Task: estimate the r²SCAN result for Hf2Ga (P63/mmc).
Answer: reflectance at 450 nm 50 %, reflectance at 550 nm 47 %, reflectance at 633 nm 50 % and reflectance at 650 nm 51 %

Task: estimate the PBEsol result for AgCd2GaS4 (I-42m).
Answer: conduction-band effective mass 0.12 m_e

Task: estimate the r2SCAN+D3(BJ) result for a Se-for-S substitution (SeS) (site 3 of 5) in Sn4PtS10 (P-3m1) (substitution level 1/30).
Answer: substitution energy 0.3 eV

Q: What does r2SCAN+U give for CuFeAlO4 (P4122)?
A: The Al-site V_zz is 0.51 ×10²¹ V/m², the η_Q(Al) is 0.96, the Al quadrupolar coupling magnitude is 1.80 MHz and the position of the highest-frequency peak in the aluminum NQR spectrum is 0.478 MHz.